Simulation summary

- Au4Hf (I4/m): HISS lowest zone-center optical phonon frequency (negative if imaginary) 78.92 cm-1
- Al2FeRh3 (P4/mmm): DFT (PBEsol) lowest zone-center optical phonon frequency (negative if imaginary) 118.7 cm-1
- ordered PtNiGe0.5Si0.5 (P4mm): DFT (PBEsol) lowest zone-center optical phonon frequency (negative if imaginary) 86.58 cm-1, basal-plane resistivity due to electron-phonon scattering at room temperature 9.893 micro-ohm cm, 300 K lattice-scattering resistivity along c 12.85 micro-ohm cm, λ 0.110, conduction-electron mean free path at room temperature 28.05 nm
- ordered PbSe0.5Te0.5 (P-3m1): SG4 lowest zone-center optical phonon frequency (negative if imaginary) 21.83 cm-1
- CrRh2 (Pnma): r2SCAN meta-GGA lowest zone-center optical phonon frequency (negative if imaginary) 109.1 cm-1
- α-PbO2-type germanium dioxide (Pbcn), strained +1.8% in shear between [001] and [010]: DFT (PBEsol) lowest zone-center optical phonon frequency (negative if imaginary) 185.7 cm-1
- GaISe (C2/m), with the lattice vectors of AlSeI: r²SCAN+D3(BJ) lowest zone-center optical phonon frequency (negative if imaginary) 30.50 cm-1
- HgIn4As4S (R3m), on the lattice of HgIn4P4S: r2SCAN meta-GGA lowest zone-center optical phonon frequency (negative if imaginary) 15.33 cm-1
- Si5C2Ge3 (R3m), at 4 GPa: DFT (PBEsol) lowest zone-center optical phonon frequency (negative if imaginary) 54.80 cm-1
- SrGaSn3 (I4mm): PET-OMAD-S (machine-learned potential) (remark: doubtful: this method may have relaxed the cell to another structure than the given one) lowest zone-center optical phonon frequency (negative if imaginary) 36.00 cm-1
- GeYZn2 (P4/mmm), +2.4% (001) biaxial strain, out-of-plane dimension fixed: r2SCAN meta-GGA lowest zone-center optical phonon frequency (negative if imaginary) 32.75 cm-1
- InMgZr (P4/nmm): DFT (PBEsol) lowest zone-center optical phonon frequency (negative if imaginary) 43.00 cm-1
- ordered RbCl0.25Br0.75 (Pm-3m), +1.2% [110] uniaxial strain: r2SCAN meta-GGA lowest zone-center optical phonon frequency (negative if imaginary) 31.63 cm-1
- ScGa2Al2N5 (R3m), -0.5% biaxial strain in the (0001) plane: HSE06 hybrid DFT lowest zone-center optical phonon frequency (negative if imaginary) 64.62 cm-1
- CoLa2Sn (R3m), +1.6% isotropic strain within the (11-20) plane: DFT (PBEsol) lowest zone-center optical phonon frequency (negative if imaginary) 79.34 cm-1
- ordered K2NaAs0.5P0.5 (P-6m2): DFT (PBEsol) lowest zone-center optical phonon frequency (negative if imaginary) 61.15 cm-1
- monoclinic silver carbonate, strained +1.5% in shear between [001] and [010]: r2SCAN meta-GGA lowest zone-center optical phonon frequency (negative if imaginary) 16.39 cm-1
- Br5ClInLi2Rb (P1), at a pressure of 4 GPa: DFT (PBEsol) lowest zone-center optical phonon frequency (negative if imaginary) 44.44 cm-1, mean clamped-ion dielectric constant 3.473, isotropically averaged refractive index n(λ → ∞) 1.864
- AlH6Ti (R-3): HSE06 hybrid DFT (remark: doubtful: a missing or small moment may come from starting with too little spin, or none) lowest zone-center optical phonon frequency (negative if imaginary) -358.3 cm-1
- CHfN2Nb3 (Imm2): MACE-MPA-0 (machine-learned potential) lowest zone-center optical phonon frequency (negative if imaginary) 107.2 cm-1
- F6IrNa (R-3m): SevenNet-0 (machine-learned potential) lowest zone-center optical phonon frequency (negative if imaginary) -82.60 cm-1
- Ir2Ni2Pt3 (R3m): MACE-MPA-0 (machine-learned potential) lowest zone-center optical phonon frequency (negative if imaginary) 41.12 cm-1
- Sc2S3 (R-3c), +1.6% biaxial strain in the (11-20) plane: r2SCAN meta-GGA lowest zone-center optical phonon frequency (negative if imaginary) 122.4 cm-1, mean clamped-ion dielectric constant 7.401, isotropically averaged refractive index n(λ → ∞) 2.720
- ordered Sn0.25Ge1.75C (P3m1), uniaxial ε_[11-20] = +1%, ε_⊥ = 0: PET-MAD-S 1.6 (machine-learned potential) lowest zone-center optical phonon frequency (negative if imaginary) 51.45 cm-1
- MgScZr2 (I-4m2): HSE06 hybrid DFT lowest zone-center optical phonon frequency (negative if imaginary) 64.77 cm-1
- HfN2V3 (Amm2): r2SCAN meta-GGA lowest zone-center optical phonon frequency (negative if imaginary) -70.08 cm-1
- ordered Ga0.8Al0.2P0.4As0.6 (R3m), +1.5% isotropic strain within the (0001) plane: SevenNet-l3i5 (machine-learned potential) lowest zone-center optical phonon frequency (negative if imaginary) 45.26 cm-1
- CoSi2 (I4/mcm): r2SCAN meta-GGA lowest zone-center optical phonon frequency (negative if imaginary) 179.5 cm-1
- AgHfPt2 (I4/mmm): DFT (PBEsol) lowest zone-center optical phonon frequency (negative if imaginary) 119.3 cm-1, basal-plane resistivity due to electron-phonon scattering at room temperature 11.47 micro-ohm cm, 300 K lattice-scattering resistivity along c 5.022 micro-ohm cm, λ 0.152, conduction-electron mean free path at room temperature 19.30 nm
- CsNaCdSe2 (I-4m2): PET-OMAD-S (machine-learned potential) lowest zone-center optical phonon frequency (negative if imaginary) 43.47 cm-1
- TiV2O4 (Imma): HSE06 hybrid DFT lowest zone-center optical phonon frequency (negative if imaginary) 177.7 cm-1
- SrAg5 (P6/mmm), -1.5% biaxial strain in the (11-20) plane: r2SCAN meta-GGA lowest zone-center optical phonon frequency (negative if imaginary) 51.09 cm-1